Calculated properties

Ba2MnP2O8 (space group P21/c)
functional: HSE06
maximum magnitude of the atomic-sphere moment μ(Mn): 4.24 μB

MnCa3I8 (space group R-3m)
functional: HSE06
maximum magnitude of the atomic-sphere moment μ(Mn): 4.66 μB